Simulation summary

Compound  Method  Remark  Result
tetragonal AgAlTe2(110) grown on tetragonal BaTiO3(210)  r2SCAN+rVV10  -  work of separation 1.04 J/m²; shortest distance across 1.75 Å; interface dipole 1.77 eV
TiAl(101) in contact with polar orthorhombic hafnia-type ZrO2(100)  r2SCAN+rVV10  this method failed a lab check: a work of adhesion's change between two substrates  work of separation 2.15 J/m²; work of adhesion (at most twice the metal's surface energy) 2.15 J/m²; contact angle 87 degrees
P63/mmc Cr2AlC(0001) on R-3c InF3(0001)  r2SCAN+rVV10  this method failed a lab check: work of separation  work of separation 2.27 J/m²
cubic PbS(100) grown on orthorhombic SiB3(010)  r2SCAN+rVV10  -  work of separation 1.42 J/m²; shortest distance across 1.94 Å; interface dipole -1.28 eV
orthorhombic SrSn(010) grown on cubic V(110)  r2SCAN+rVV10  -  work of separation 1.60 J/m²; shortest distance across 2.89 Å; contact potential -2.79 eV
cubic ScAl3(111) grown on cubic Cu(111)  r2SCAN+rVV10  -  work of separation 3.05 J/m²; shortest distance across 2.39 Å; contact potential -0.560 eV
P-6m2 MoP(0001) on P63/mmc CuAlO2(10-10)  r2SCAN+rVV10  this method failed a lab check: work of separation  work of separation 2.13 J/m²
cubic Pt(111) grown on rhombohedral PtCoO2(01-12), fit 3  r2SCAN+rVV10  -  work of separation 2.44 J/m²; shortest distance across 2.10 Å; contact potential 0.799 eV
Ir(001) in contact with AlF3(01−12)  r2SCAN+rVV10  this method failed a lab check: a work of adhesion's change between two substrates  work of separation 0.44 J/m²; work of adhesion (at most twice the metal's surface energy) 0.44 J/m²; contact angle 151 degrees
cubic Si(100) grown on orthorhombic As2O5(100)  r2SCAN+rVV10  -  work of separation 3.37 J/m²; shortest distance across 1.56 Å; interface dipole -1.30 eV
orthorhombic KNbO3(100) grown on cubic SrZrO3(100)  r2SCAN+rVV10  -  work of separation 1.02 J/m²; shortest distance across 2.18 Å; interface dipole -1.45 eV
hexagonal Co(0001) grown on orthorhombic SrCO3(100)  r2SCAN+rVV10  this method failed a lab check: work of separation  work of separation 0.83 J/m²
hexagonal TiB2(10-12) grown on cubic Mo(110)  r2SCAN+rVV10  -  work of separation 4.51 J/m²; shortest distance across 2.15 Å; contact potential -1.24 eV
hexagonal Ta3AlC2(0001) grown on cubic ZrO2(111)  r2SCAN+rVV10  this method failed a lab check: work of separation  work of separation 2.03 J/m²
trigonal PtSe2(0001) grown on hexagonal LiNbO2(0001)  r2SCAN+rVV10  this method failed a lab check: work of separation  work of separation 0.74 J/m²
tetragonal FePt(001) grown on monoclinic Li3TaO4(001)  r2SCAN+rVV10  this method failed a lab check: work of separation  work of separation 1.36 J/m²
rhombohedral MoS2(0001) grown on rhombohedral LaCuO2(01-12)  r2SCAN+rVV10  -  work of separation 0.43 J/m²; shortest distance across 2.89 Å; interface dipole 0.43 eV
tetragonal ZnAl2Te4(100) grown on cubic InP(100)  r2SCAN+rVV10  -  work of separation 0.746 J/m²; shortest distance across 2.27 Å; interface dipole 0.199 eV
cubic Al(100) grown on orthorhombic SrRuO3(010)  r2SCAN+rVV10  -  work of separation 3.99 J/m²; shortest distance across 1.78 Å; contact potential -0.475 eV
tetragonal TiAl(110) grown on monoclinic Al2O3(100)  r2SCAN+rVV10  this method failed a lab check: work of separation  work of separation 1.12 J/m²
C2/m CuAl(001) on P-3m1 HfSe2(0001)  r2SCAN+rVV10  this method failed a lab check: work of separation  work of separation 0.81 J/m²
double-layer InGaS3  r2SCAN+rVV10  this method failed a lab check: work of separation  work of separation 0.261 J/m²
cubic HoNiSb(110) grown on cubic Ca2Ta2O7(110)  r2SCAN+rVV10  -  work of separation 0.837 J/m²; shortest distance across 1.98 Å; interface dipole 1.00 eV
cubic SrPd2(111) grown on hexagonal MoSe2(0001)  r2SCAN+rVV10  this method failed a lab check: work of separation  work of separation 1.12 J/m²